DFT results

Task: estimate the r2SCAN result for Y3Mg3CuGaAl (space group P-6).
Answer: shear modulus 41.9 GPa, Young's modulus 103 GPa, transverse contraction ratio 0.23, ρ 4.10 g/cm3, hydrostatic bulk modulus 63.1 GPa and universal anisotropy index A^U 0.85

Q: What does r2SCAN give for La2Ga3Al5 (space group P-4m2)?
A: The shear modulus is 29.1 GPa, the Young's modulus is 77.0 GPa, the transverse contraction ratio is 0.33, the ρ is 4.98 g/cm3, the hydrostatic bulk modulus is 73.3 GPa and the universal anisotropy index A^U is 0.47.

Task: estimate the r2SCAN result for Mg3Zn9Ga2 (space group Immm).
Answer: shear modulus 22.2 GPa, Young's modulus 60.3 GPa, transverse contraction ratio 0.36, ρ 5.82 g/cm3, hydrostatic bulk modulus 70.2 GPa and universal anisotropy index A^U 0.71

Task: estimate the PBEsol result for Sr3(BO3)2 (space group R-3c).
Answer: shear modulus 18 GPa and Young's modulus 50 GPa

Task: estimate the r2SCAN result for Y2VPt9 (space group P4/mmm).
Answer: shear modulus 84.1 GPa, Young's modulus 222 GPa, transverse contraction ratio 0.32, ρ 16.8 g/cm3, hydrostatic bulk modulus 203 GPa and universal anisotropy index A^U 0.29

Task: estimate the r2SCAN result for SrNiZnGe2 (space group I-4m2).
Answer: shear modulus 44.4 GPa, Young's modulus 112 GPa, transverse contraction ratio 0.26, ρ 6.39 g/cm3, hydrostatic bulk modulus 78.6 GPa and universal anisotropy index A^U 0.15

Q: What does r2SCAN give for LaPd5As (space group P4/mmm)?
A: The shear modulus is 32.6 GPa, the Young's modulus is 90.3 GPa, the transverse contraction ratio is 0.38, the ρ is 9.93 g/cm3, the hydrostatic bulk modulus is 129 GPa and the universal anisotropy index A^U is 0.22.

Q: What does r2SCAN give for Sc3AsTe (space group P2_1/m)?
A: The shear modulus is 41.5 GPa, the Young's modulus is 105 GPa, the transverse contraction ratio is 0.27, the ρ is 4.93 g/cm3, the hydrostatic bulk modulus is 74.3 GPa and the universal anisotropy index A^U is 0.31.

Task: estimate the r2SCAN+rVV10 result for Cu2MgSiTe3S (space group Cm).
Answer: shear modulus 24.2 GPa, Young's modulus 64.1 GPa, transverse contraction ratio 0.32, ρ 4.96 g/cm3, hydrostatic bulk modulus 60.1 GPa and universal anisotropy index A^U 0.82

Q: What does r2SCAN give for LaYAgAl (space group P4mm)?
A: The shear modulus is 27.6 GPa, the Young's modulus is 71.7 GPa, the transverse contraction ratio is 0.30, the ρ is 5.88 g/cm3, the hydrostatic bulk modulus is 58.2 GPa and the universal anisotropy index A^U is 0.75.

Q: What does r2SCAN+rVV10 give for Re2B3 (space group R-3m)?
A: The shear modulus is 185 GPa and the Young's modulus is 472 GPa.

Q: What does r2SCAN+rVV10 give for LaAgSe2 (space group P2_12_12_1)?
A: The shear modulus is 19.6 GPa, the Young's modulus is 52.1 GPa, the transverse contraction ratio is 0.33, the ρ is 6.17 g/cm3, the hydrostatic bulk modulus is 49.3 GPa and the universal anisotropy index A^U is 0.26.

Q: What does r2SCAN give for Nb2Mo3 (space group I4/mmm)?
A: The shear modulus is 93.9 GPa, the Young's modulus is 248 GPa, the transverse contraction ratio is 0.32, the ρ is 9.55 g/cm3, the hydrostatic bulk modulus is 234 GPa and the universal anisotropy index A^U is 0.59.

Task: estimate the r2SCAN result for Zr2ZnC (space group Cmcm).
Answer: shear modulus 65 GPa and Young's modulus 167 GPa

Task: estimate the r2SCAN result for BaPdGe2 (space group Pmmn).
Answer: shear modulus 21 GPa and Young's modulus 56 GPa

Q: What does r2SCAN give for Hf4Ta4Si9As3SeS3 (space group P4mm)?
A: The shear modulus is 95 GPa and the Young's modulus is 232 GPa.

Task: estimate the r2SCAN result for Sc2BC2 (space group I4/mmm).
Answer: shear modulus 78 GPa and Young's modulus 198 GPa

Task: estimate the r2SCAN+rVV10 result for C21H19P (space group P1).
Answer: shear modulus 5.6 GPa, Young's modulus 14.6 GPa, transverse contraction ratio 0.29, ρ 1.32 g/cm3, hydrostatic bulk modulus 11.3 GPa and universal anisotropy index A^U 2.1

Task: estimate the r2SCAN result for CaFeNiP2 (space group I-4m2).
Answer: shear modulus 61.8 GPa, Young's modulus 142 GPa, transverse contraction ratio 0.15, ρ 4.85 g/cm3, hydrostatic bulk modulus 54.5 GPa and universal anisotropy index A^U 2.1

Task: estimate the r2SCAN+rVV10 result for ZrNiAl2 (space group Cmcm).
Answer: shear modulus 84 GPa and Young's modulus 209 GPa

Task: estimate the r2SCAN result for ScTaPd6 (space group P4/mmm).
Answer: shear modulus 90.4 GPa, Young's modulus 234 GPa, transverse contraction ratio 0.30, ρ 11.6 g/cm3, hydrostatic bulk modulus 191 GPa and universal anisotropy index A^U 0.28

Q: What does r2SCAN give for La6Ag2Zn (space group P-3m1)?
A: The shear modulus is 15.1 GPa, the Young's modulus is 40.3 GPa, the transverse contraction ratio is 0.33, the ρ is 6.74 g/cm3, the hydrostatic bulk modulus is 40.0 GPa and the universal anisotropy index A^U is 0.38.

Q: What does r2SCAN give for Y2HfS5 (space group Pnma)?
A: The shear modulus is 49.7 GPa, the Young's modulus is 126 GPa, the transverse contraction ratio is 0.27, the ρ is 5.29 g/cm3, the hydrostatic bulk modulus is 91.1 GPa and the universal anisotropy index A^U is 0.09.

Task: estimate the r2SCAN+U result for Y7Mn8SbTe8O48 (space group P-1).
Answer: shear modulus 69 GPa and Young's modulus 179 GPa

Task: estimate the r2SCAN result for Ba2Cu2HfS5 (space group C2/m).
Answer: shear modulus 33.6 GPa, Young's modulus 84.9 GPa, transverse contraction ratio 0.26, ρ 5.53 g/cm3, hydrostatic bulk modulus 59.6 GPa and universal anisotropy index A^U 0.48

Q: What does PBEsol give for MgHf4N5 (space group I4/m)?
A: The shear modulus is 182 GPa and the Young's modulus is 441 GPa.

Task: estimate the r2SCAN result for MnCu3 (space group Pm-3m).
Answer: shear modulus 53.4 GPa, Young's modulus 142 GPa, transverse contraction ratio 0.33, ρ 8.23 g/cm3, hydrostatic bulk modulus 136 GPa and universal anisotropy index A^U 1.8

Task: estimate the r2SCAN result for Zr6CN3 (space group R3).
Answer: shear modulus 111 GPa, Young's modulus 280 GPa, transverse contraction ratio 0.27, ρ 6.79 g/cm3, hydrostatic bulk modulus 199 GPa and universal anisotropy index A^U 0.06

Task: estimate the r2SCAN result for Ca2Ni3IrAs4 (space group P-4m2).
Answer: shear modulus 44.1 GPa, Young's modulus 118 GPa, transverse contraction ratio 0.33, ρ 7.51 g/cm3, hydrostatic bulk modulus 116 GPa and universal anisotropy index A^U 0.16

Task: estimate the r2SCAN result for Y2Ir3PdGa4 (space group P-4m2).
Answer: shear modulus 30.7 GPa, Young's modulus 86.1 GPa, transverse contraction ratio 0.40, ρ 10.5 g/cm3, hydrostatic bulk modulus 148 GPa and universal anisotropy index A^U 0.37

Q: What does r2SCAN+rVV10 give for C4H10N8NiS2 (space group C2/c)?
A: The shear modulus is 11.9 GPa, the Young's modulus is 31.0 GPa, the transverse contraction ratio is 0.30, the ρ is 2.05 g/cm3, the hydrostatic bulk modulus is 22.3 GPa and the universal anisotropy index A^U is 4.0.

Task: estimate the r2SCAN result for In2IrO6 (space group P42/mnm).
Answer: shear modulus 62 GPa and Young's modulus 168 GPa